Simulation summary

- Y2Ag2MgGa2 (space group P1), P1 order: HSE06 hybrid DFT (remark: doubtful: it includes the strain energy of another functional's geometry) energy relative to the C2/m order 39.30 meV/atom